| formula | symmetry | functional | remark | unit-cell volume (12 atoms) [Å³] |
|---|---|---|---|---|
| TaSb2 | Immm | PET-MAD-S 1.6 (machine-learned potential) | doubtful: it relaxed to a cell whose proportions differ from the given one's by over 8% | 296.3 |